| formula | symmetry | case | theory | work function [eV] |
|---|---|---|---|---|
| LaYCu2Si2 | #164 | (10-10)-oriented surface, outermost layer CuSi, subsurface LaY | r2SCAN | 4.03 |
| Yb2Pb | #194 | (0001)-oriented surface, outermost layer YbPb, subsurface Yb | r2SCAN | 3.37 |
| Sr5Rh14B10 | #69 | (013)-oriented surface | r2SCAN | 3.12 |
| TlHfTe2 | #166 | (0001)-oriented surface | r2SCAN | 2.74 |